| formula | symmetry | theory | valence band effective density of states N_v at 300 K [cm^-3] | energy separation to the next valence band of the same spin [eV] | energy separation between the spin-up and spin-down valence-band maxima [eV] |
|---|---|---|---|---|---|
| C10H8Br2CuN2 | C2/c | r2SCAN+rVV10 | 2.1e+20 | 0.00 | 0.17 |